Calculated properties

Task: estimate the r2SCAN+rVV10 result for CsCuCrTeSe2 (space group P2_1/m).
Answer: field gradient Vzz (Te) -21.8 ×10²¹ V/m² and field gradient's asymmetry (Te) 0.73